Computed values

crystal, symmetry, method, remark, result
Al3 N2 W1, Imm2, PET-MAD-S 1.6 (machine-learned potential), doubtful: it relaxed to a cell whose proportions differ from the given one's by over 8%, unit cell volume 132.9 Å³; number of atoms in the cell 12
MgAg2Zn, P4/mmm, HSE, -, cell volume V 68.64 Å³; number of formula units Z 1; volume per atom 17.16 Å³
yttrium orthoniobate, P2_1/c, r²SCAN, -, volume of the conventional unit cell (Z = 2) 157.4 Å³
As4 Cs3 H4 Rb1, P1, GGA-PBEsol, -, cell volume V 322.3 Å³; number of atoms in the cell 12; volume per atom 26.85 Å³
Mo2As2P, Cm, GGA-PBEsol, -, conventional cell volume (Z = 4) 332.6 Å³
L10 PdPt, -, MACE-MPA-0 (machine-learned potential), -, unit cell volume 30.88 Å³; number of formula units Z 1
Al2 Fe1 La3 O9, P4/mmm, PET-OMat-S (machine-learned potential), -, unit cell volume 168.4 Å³; number of atoms in the cell 15
Ga3 Ge2 La3 Mn1, P-62m, r²SCAN, -, unit-cell volume (9 atoms) 204.5 Å³; volume per atom 22.72 Å³
Al1 Nb1 Ru2, P4/mmm, MACE-MPA-0 (machine-learned potential), -, unit-cell volume 59.78 Å³; number of formula units Z 1; volume per atom 14.95 Å³
As1 Ga3 N2, Cmc2_1, GGA-PBEsol, -, conventional cell volume (Z = 4) 343.6 Å³
Ru2 Ta1 Tb1, Fm-3m, r²SCAN, -, conventional cell volume 276.8 Å³; number of atoms in the cell 16
cuprous phosphate, P-3m1, r²SCAN, -, cell volume (16 atoms) 181.8 Å³; volume per atom 11.36 Å³